| compound | space group | functional | optical reflectivity R at 450 nm [%] | optical reflectivity R at 550 nm [%] | optical reflectivity R at 633 nm [%] | optical reflectivity R at 650 nm [%] |
|---|---|---|---|---|---|---|
| trigonal Al2 Au4 Sr3 Zn2 | P-3m1 | DFT (r2SCAN) | 61 | 55 | 60 | 60 |